Computed values

PET-OMat-S (machine-learned potential) run on FePdPt3 [P-1] finished: unit cell volume (Z = 2) = 149.8 Å³, volume per atom = 14.98 Å³
PBEsol run on Hf3TiN4 [Pm-3m, No. 221] finished: unit cell volume = 87.76 Å³, number of formula units Z = 1, volume per atom = 10.97 Å³
r²SCAN run on AcPtP [P-6m2, No. 187] finished: unit cell volume = 68.43 Å³, number of formula units Z = 1
N12 run on TiZrV2Si2 [I4mm, No. 107] finished: unit cell volume (12 atoms) = 180.9 Å³
r²SCAN run on LiAu3Hf2O6 [C2/m, No. 12] finished: unit cell volume (24 atoms) = 333.1 Å³
PET-MAD-S 1.6 (machine-learned potential) run on Cu5In [C2/m] finished: unit cell volume = 156.7 Å³, number of formula units Z = 2, volume per atom = 13.06 Å³
PBEsol run on BaV2As2 [I4/mmm, No. 139] finished: unit cell volume (10 atoms) = 203.5 Å³
PBEsol run on MgSc2Au2 [P4/mbm, No. 127] finished: unit cell volume = 199.4 Å³, number of formula units Z = 2, volume per atom = 19.94 Å³
rev-vdW-DF2 run on SnAs2Se2Te2 [R3m, No. 160] finished: unit cell volume (hexagonal axes) = 558.2 Å³, number of formula units Z = 3, volume per atom = 26.58 Å³
PBE run on Cs2ClBr [P4/mmm] finished: unit cell volume = 159.0 Å³, number of atoms in the cell = 4
PET-OMat-S (machine-learned potential) run on Ca2AuAs [Fm-3m] finished: unit cell volume = 387.3 Å³, number of atoms in the cell = 16
r2SCANh run on BaSn3O4 [P-62c, No. 190] finished: unit cell volume (16 atoms) = 310.7 Å³
PBE+D3(BJ) run on NbV2ReS8 [P3m1, No. 156] finished: unit cell volume (12 atoms) = 204.7 Å³
LDA run on AlGa2BP4 [P-42m, No. 111] finished: unit cell volume = 140.9 Å³, number of atoms in the cell = 8, volume per atom = 17.61 Å³
HSE06 run on RaSi3O7 [P21] finished: unit cell volume (Z = 2) = 346.3 Å³
PET-OMAD-S (machine-learned potential) run on TiNbTaN3 [Cm, No. 8] finished: unit cell volume = 123.2 Å³, number of formula units Z = 2